First-principles data

Mn1 O8 P2 Sn1 (P2₁/m, no. 11) by r2SCAN+U => Mn root mean square displacement (1D RMSD) at 0 K 0.045 Å, Sn root mean square displacement (1D RMSD) at 0 K 0.032 Å, P root mean square displacement (1D RMSD) at 0 K 0.041 Å, O root mean square displacement (1D RMSD) at 0 K 0.058 Å
Ba2 F2 Mn2 O1 Se2 (I4/mmm, no. 139) by DFT-r2SCAN => Ba root mean square displacement (1D RMSD) at 0 K 0.038 Å, Mn root mean square displacement (1D RMSD) at 0 K 0.051 Å, O root mean square displacement (1D RMSD) at 0 K 0.066 Å, Se root mean square displacement (1D RMSD) at 0 K 0.044 Å, F root mean square displacement (1D RMSD) at 0 K 0.065 Å
As2 O9 Zr2 (C2/m, no. 12) by DFT-r2SCAN => Zr root mean square displacement (1D RMSD) at 0 K 0.034 Å, As root mean square displacement (1D RMSD) at 0 K 0.035 Å, O root mean square displacement (1D RMSD) at 0 K 0.062 Å
Pt3In2 (P63/mmc) by DFT-r2SCAN => Pt root mean square displacement (1D RMSD) at 0 K 0.031 Å, In root mean square displacement (1D RMSD) at 0 K 0.036 Å
CrSb3(PO4)6 (R3) by r2SCAN+U => Cr root mean square displacement (1D RMSD) at 0 K 0.037 Å, Sb root mean square displacement (1D RMSD) at 0 K 0.029 Å, P root mean square displacement (1D RMSD) at 0 K 0.038 Å, O root mean square displacement (1D RMSD) at 0 K 0.059 Å
C6 Mn2 Tb3 (P6₃/m, no. 176) by DFT-r2SCAN => Tb root mean square displacement (1D RMSD) at 0 K 0.032 Å, Mn root mean square displacement (1D RMSD) at 0 K 0.038 Å, C root mean square displacement (1D RMSD) at 0 K 0.057 Å
2-MnP₄ by DFT-r2SCAN => Mn root mean square displacement (1D RMSD) at 0 K 0.034 Å, P root mean square displacement (1D RMSD) at 0 K 0.042 Å
Sr6Ga2RuO12 (C2/m) by DFT-r2SCAN => Sr root mean square displacement (1D RMSD) at 0 K 0.040 Å, Ga root mean square displacement (1D RMSD) at 0 K 0.035 Å, Ru root mean square displacement (1D RMSD) at 0 K 0.030 Å, O root mean square displacement (1D RMSD) at 0 K 0.060 Å